First-principles data

compound & space group & system & functional & remark & result \\
\hline
YSc2Ru2 & P4/mbm & - & r2SCAN & - & plasma frequency 3.42 eV; Fermi velocity v$_F$ (rms) 4.48 ×10⁵ m/s; λ × ρ$_0$ 19.5 ×10⁻¹⁶ Ω m²; min. plasma freq. 3.11 eV; maximum plasma frequency 3.98 eV; resistivity–mean free path product along the best axis 15.0 ×10⁻¹⁶ Ω m² \\
NaBaScSi$_2$O$_7$ & P2$_1$/m & - & r2SCAN & without LO-TO splitting & top zone-centre optical mode 1048 cm-1 \\
Ba$_8$CuGa$_2$ & C2/m & - & r2SCAN & metallic, and in good metals electrons carry most of the heat & ratio of bulk modulus to shear modulus 1.62; longitudinal elastic wave velocity (v$_l$) 2.32 km s⁻¹; transverse elastic wave velocity v$_t$ 1.35 km s⁻¹; mean sound speed 1.49 km s⁻¹; θ$_{Debye}$ 127 K; theoretical minimum κ$_L$ 0.23 W/mK \\
SrLaC$_4$ & C2/m & (11$\bar{2}$)-oriented surface & r2SCAN & - & work function 2.31 eV \\
ZrCuSiAs-type LaZnAsO & - & negative charge carriers (e⁻) & r2SCAN + SOC & The undoped crystal's own electrons and holes change the coefficient by 10 μV/K or more up to 10¹⁸ per cm³ at 900 K, and the second set's often at heavier doping and lower temperature too. Those values hang on the gap, and on giving electrons and holes the same relaxation time. r2SCAN usually makes a gap too narrow. HSE06 gives these bands a gap of 1.21 eV & (PF/τ)_max (300 K) 3.1 ×10¹⁰ W/(m K² s); (PF/τ)_max (600 K) 8.7 ×10¹⁰ W/(m K² s); (PF/τ)_max (900 K) 15 ×10¹⁰ W/(m K² s) \\
CuInSe2 & P-4m2 & at 300 K & r2SCAN+rVV10 & - & κ$_L$ ∥ a (within one 100 nm grain) 3.7 W/mK; b-axis κ$_{ph}$ within one 100 nm crystallite 3.7 W/mK; c-axis lattice thermal conductivity of a single 100 nm grain 2.7 W/mK \\
Ti$_2$GaC MAX phase & P6$_3$/mmc & $\mathrm{Li_{Ga}}$, site fraction 1/8 & PET-OMAD-S (machine-learned potential) & - & substitutional energy 1.65 eV \\
α′-Ag$_3$In & Pm$\bar{3}$m & under +2.25% shear between [001] and [110] & PET-MAD-S 1.6 (machine-learned potential) & without LO-TO splitting & top zone-centre optical mode 147 cm-1 \\